Simulation summary

HSE06+BSE gives rhombohedral H4PbNCl3 in R3 a refractive index at 589 nm with excitons of 2.264. G0W0+BSE predicts that LaGaIn2O6 in R-3 has a refractive index at 589 nm with excitons of 2.035. HSE06+BSE predicts that rock-salt ZnO in Fm-3m (+1% uniaxial strain along [001]) has a refractive index at 589 nm with excitons of 2.243. In the lab, unstrained ZnO (wurtzite, P63mc) shows a refractive index of 2.029 (300 K, one of two principal indices). G0W0+BSE predicts that triclinic CaPb3Ga4O10 in P1 has a refractive index at 589 nm with excitons of 2.344.